Calculated properties

Calculations on Hf2ZrFeCu2Al3 in Amm2 with DFT (r2SCAN) yield an energy above hull of 60 meV/atom, a cohesive energy of 5.02 eV/atom, a states at Fermi level of 0.69 per eV per atom, an unenhanced Sommerfeld coefficient of 14.76 mJ/(mol K²), a density of 8.14 g/cm³ and a formation energy with spin-orbit coupling of -0.394 eV/atom.
With DFT (r2SCAN), we obtain for hexagonal Al in P-62m, no. 189 an energy above hull of 67 meV/atom, a cohesive energy of 3.53 eV/atom, a states at Fermi level of 0.41 per eV per atom, an unenhanced Sommerfeld coefficient of 0.97 mJ/(mol K²) and a density of 2.76 g/cm³. Measurements on Al (Fm-3m) find a cohesive energy of 3.39 eV per atom (sublimation energy). Measurements on Al (fcc, Fm-3m) find a Sommerfeld coefficient of 1.36 mJ/(mol K²). Measurements on Al (phase not stated) find a density of 2.7 g/cm³ (293 K, cubic).
With r²SCAN+rVV10, we obtain for triclinic Ag2Cl8HfRb in P-1, no. 2 an energy above hull of 54 meV/atom, a cohesive energy of 3.58 eV/atom, a states at Fermi level of 0.16 per eV per atom, an unenhanced Sommerfeld coefficient of 4.4 mJ/(mol K²), a density of 3.93 g/cm³ and a formation energy with spin-orbit coupling of -1.548 eV/atom.
With r²SCAN+rVV10, we obtain for trigonal TaTe4Ti in P-3m1, no. 164 an energy above hull of 19 meV/atom, a cohesive energy of 4.49 eV/atom, a states at Fermi level of 0.60 per eV per atom, an unenhanced Sommerfeld coefficient of 8.52 mJ/(mol K²), a density of 7.49 g/cm³ and a formation energy with spin-orbit coupling of -0.606 eV/atom.
Calculations on Nd2ScSi2 in P4/mbm with DFT (r2SCAN) yield an energy above hull of 0.0 meV/atom, a states at Fermi level of 0.59 per eV per atom, an unenhanced Sommerfeld coefficient of 6.95 mJ/(mol K²), a density of 5.35 g/cm³ and a net moment without 4f moments of 0.45 μB per formula unit.
With DFT (r2SCAN), we obtain for tetragonal Ag4Hf in I4/m, no. 87 an energy above hull of 57 meV/atom, a cohesive energy of 3.56 eV/atom, a states at Fermi level of 0.23 per eV per atom, an unenhanced Sommerfeld coefficient of 2.65 mJ/(mol K²), a density of 11.44 g/cm³ and a formation energy with spin-orbit coupling of 0.011 eV/atom.
With DFT (r2SCAN), we obtain for NiPd4Cu3 in P4/mmm an energy above hull of 13 meV/atom, a cohesive energy of 4.18 eV/atom, a states at Fermi level of 0.42 per eV per atom, an unenhanced Sommerfeld coefficient of 7.92 mJ/(mol K²) and a density of 10.59 g/cm³.
Calculations on rhombohedral SSe2Y4 in R-3m, no. 166 with r²SCAN+rVV10 yield an energy above hull of 7 meV/atom, a cohesive energy of 5.52 eV/atom, a states at Fermi level of 0.56 per eV per atom, an unenhanced Sommerfeld coefficient of 9.17 mJ/(mol K²) and a density of 5.24 g/cm³.